DFT results

| Crystal | Space group | Case | Functional | Remark | Result | lab value |
|---|---|---|---|---|---|---|
| double perovskite strontium yttrium tantalate | - | at 600 K | r²SCAN | - | median free path (heat carriers) 11 nm; median speed (heat carriers) 2.8 km/s; median lifetime (heat carriers) 3.4 ps | - |
| rubidium lanthanum cerium selenide Rb4LaCe3Se8 | R-3m | - | r2SCAN+rVV10 | - | electron density of states mass 12 m_e; effective density of conduction states at 300 K 1e+21 per cm³; distance to the next conduction band of its spin 0.00 eV; distance to the conduction bottom of the other spin 0.05 eV; hole density of states mass 21 m_e; effective density of valence states at 300 K 2.4e+21 per cm³ | - |
| Bi2STeCl2 | P3m1 | - | LDA | - | lowest optical phonon at the zone centre (negative if imaginary) 20.61 cm⁻¹ | - |
| BaCaAu2P2 | P-3m1 | - | r²SCAN | - | field gradient's asymmetry (P) 0.00 | - |
| C4H2N2O4 | P21/c | at 1.5 GPa | rVV10 | - | calculated band gap 2.03 eV | - |
| copper tin antimonide CuSnSb | P3m1 | - | r2SCAN+rVV10 | - | volume 22.7 Å³/atom | - |
| ThFe4P12 | Im-3 | - | r2SCAN with spin–orbit coupling | The undoped crystal's own electrons and holes change the coefficient by 10 μV/K or more up to 10¹⁸ per cm³ at 900 K, and the second set's often at heavier doping and lower temperature too. Those values hang on the gap, and on giving electrons and holes the same relaxation time. r2SCAN usually makes a gap too narrow. HSE06 gives these bands a gap of 1.05 eV | undoped Seebeck coefficient with scattering by density of states (600 K) 619 μV/K; undoped Seebeck coefficient with scattering by density of states (900 K) 400 μV/K | - |
| gold molybdenum telluride Au4MoTe4 | P-1 | - | r2SCAN+rVV10 | - | volume 23.9 Å³/atom | - |
| rhombohedral Ba3Nb2O8(01-12) with a tetragonal TiAl(110) overlayer | - | - | r2SCAN+rVV10 | - | shortest distance across 1.92 Å; interface dipole 1.86 eV | - |
| Al1 As4 B1 Ga1 In1 | Pm | at 6 GPa | r²SCAN | - | lowest optical phonon at the zone centre (negative if imaginary) 52.33 cm⁻¹ | - |
| Hf7ZrO16 | P1 | Er on Zr's site, in the growth that favours it most | r2SCAN with HSE06 band edges | - | formation energy with Fermi level at valence band top (charge +1) 1.27 eV; formation energy with Fermi level at valence band top (charge 0) 1.63 eV; formation energy with Fermi level at valence band top (charge -1) 2.43 eV | - |
| amorphous Nb70Si22Ta8 oxide | - | - | r2SCAN+rVV10 | a learned potential made the glass; the cells have voids | Cahill-Pohl minimum thermal conductivity at 300 K 0.85 W/(m K); Cahill-Pohl minimum thermal conductivity at high temperature 0.93 W/(m K); longitudinal speed of sound 4.66 km/s; transverse speed of sound 2.67 km/s | - |
| Ni on 4H-SiC(000-1) | - | - | r2SCAN with HSE06 band edges | this method failed its lab check | electron barrier 1.35 eV; hole barrier 1.79 eV | Ni on SiC (4H): Schottky barrier for electrons = 1.7 eV ((0001) face, Si face, zero-field barrier, C-V), Schottky barrier for holes = 1.31 eV ((0001) face, p-type, ideality 1.29, I-V) |
| LaMgRh intermetallic | Pnma | - | r²SCAN | - | resistivity times mean free path along worst axis 28.9 ×10⁻¹⁶ Ω m² | - |
| S8 Si2 Sr1 Y2 | Cc | - | r²SCAN | - | bulk over shear modulus 3.10; longitudinal sound speed 4.49 km/s; transverse sound speed 2.13 km/s; mean sound speed 2.40 km/s; Debye temperature 251 K; minimum lattice thermal conductivity 0.60 W/(m K) | - |
| Ti4AlN3 | P63/mmc | +3% biaxial strain in the (10-10) plane, other dimensions held | HSE12s | - | energy relative to the unstrained cell 30.71 meV/atom; mean in-plane stress, positive in tension 14.38 GPa | - |
| Ge3 P4 Sn1 | Pm | - | rev-vdW-DF2 | - | calculated band gap 0.00 eV | - |
| praseodymium manganese oxide PrMn2O5 | Pbam | - | r2SCAN+U | - | Curie Weiss temperature without 4f moments 28 K | - |
| scandium zirconium antimonide Sc4ZrSb5 | Immm | - | r2SCAN+rVV10 | - | states at the Fermi level per eV per atom of its element (Sc 3d) 0.28; states at the Fermi level per eV per atom of its element (Zr 4d) 0.80; states at the Fermi level per eV per atom of its element (Sb 5s) 0.002; states at the Fermi level per eV per atom of its element (Sb 5p) 0.093 | - |
| NbRh2Al3 intermetallic | P4/mmm | (110) surface, 10.4 Å film | PET-OMat-S (machine-learned potential) | - | surface energy 1.71 J/m2 | - |
| S3 Se3 Si1 Sn2 | P3m1 | - | r2SCAN+D3(BJ)-ATM | doubtful | mean electronic relative permittivity 7.596; long-wavelength refractive index (mean over directions) 2.756 | - |
| Ba3In2Ga4 intermetallic | P3m1 | - | r²SCAN | - | formation energy -0.55 eV/atom | - |
| sodium zinc phosphide NaZnP | P4/nmm | - | r²SCAN | - | formation energy -0.53 eV/atom | - |
| BaCm(PO4)2 | C2/c | - | r²SCAN | - | mean Bader basin volume (Ba) 23.9 Å³; mean Bader basin volume (Cm) 15.3 Å³; mean Bader basin volume (P) 2.7 Å³; mean Bader basin volume (O) 14.2 Å³ | - |
| Ag1 Ge2 P3 | Imm2 | - | HSE | - | bulk modulus 80 GPa | - |
| Rb2HgSnTe4 | I-42m | (110) surface, ending in half a plane of Rb over Te | r2SCAN+rVV10 | - | tensile surface stress averaged over directions 0.1 N/m | - |
| C6H14ClNO5 | P21 | - | r2SCAN+rVV10 | - | energy above hull 180 meV/atom; cohesive energy 4.25 eV/atom; density 1.60 g/cm³ | - |
| C4 Mg1 N4 Pb1 S4 | I-4 | - | r²SCAN | doubtful | mean electron effective mass 2.12 m_e | - |
| lithium lutetium germanide LiLu4Ge4 | Pnma | - | r2SCAN, harmonic | - | top of the phonon spectrum by r2SCAN 395 cm⁻¹; lowest phonon among the waves that double the cell (negative if imaginary) by r2SCAN 28 cm⁻¹; ratio of the lowest phonon gap's upper edge to its lower (1 if there is no gap) by r2SCAN 1.07; root-mean-square displacement of Ge along one axis at 0 K by r2SCAN 0.0411 Å; mean frequency of Ge's vibrations by r2SCAN 158 cm⁻¹; mean force constant of Ge by r2SCAN 117 N/m | - |
| tantalum niobium gallium carbide TaNbGaC | P63mc | (10-11) surface, terminated by Ga over Nb and C | r²SCAN | - | work function 4.16 eV | - |
| LaCuAlSi2 | I4mm | on the lattice of LaPtAlSi2 | GGA-PBEsol | - | phonon-limited resistivity at 300 K 20.4 μΩ cm | - |
| Ag2 Ge1 Mg1 S4 | I-4 | conduction electrons | r2SCAN with spin–orbit coupling | - | Seebeck coefficient at 900 K (doping 1e+18 per cm³) -460 μV/K; Seebeck coefficient at 900 K (doping 1e+19 per cm³) -268 μV/K; Seebeck coefficient at 900 K (doping 1e+20 per cm³) -120 μV/K | - |